* (11-20) rhombohedral ordered Cd0.25Zn0.75Te surface (No. 160), 8.7 Å slab: r2SCAN meta-GGA surface IP 5.5 eV
* tetragonal AgInMn2S4 (No. 121): r2SCAN shifted to the HSE06 gap calculated absorption threshold measured from the band-gap energy 0.07 eV, optical absorption edge at 10 μm⁻¹ (direct transitions only) 3.40 eV, direct optical absorption coefficient α at λ = 589 nm 0.00 per μm, η_max of an ideal 0.5 μm thick solar cell (direct transitions only) 8.4 %